Compound, Symmetry, Method, Unit cell volume (2 atoms) [Å³]
K, Im-3m, LAK, 146.9